Q: What does WC give for hafnon (HfSiO4) (under an applied pressure of 3 GPa) (remark: doubtful)?
A: The mean electron mass is 3.30 m_e.

Q: What does r2SCAN give for zinc-blende BP (F-43m, No. 216)?
A: The mean electron mass is 0.31 m_e.
When it is measured, the electron mass is 0.67 m_e (zincblende, 300 K).

Q: What does PBEsol give for cristobalite-type BAsO4 (I-4) (at 5 GPa)?
A: The mean electron mass is 0.64 m_e.

Task: estimate the r2SCAN result for cubic Na3BiSe3 (P213, No. 198) (under an applied pressure of 2 GPa).
Answer: mean electron mass 0.85 m_e